Calculated properties

formula & symmetry & functional & magnetic moment per atom [μB per atom] \\
\hline
hexagonal Hf₂CSb & P6₃/mmc & r2SCAN meta-GGA & 0.00 \\
monoclinic ZrSe₄ & C2/c & r2SCAN+rVV10 & 0.00 \\